Crystal  Symmetry  Theory  Result
U3N5  Cmcm  DFT-r2SCAN  formation energy -1.56 eV per atom
Mg2Pd2In  Immm  DFT-r2SCAN  states at the Fermi level per eV per atom of its element (Pd 4d) 0.16; states at the Fermi level per eV per atom of its element (In 5s) 0.071; states at the Fermi level per eV per atom of its element (In 5p) 0.67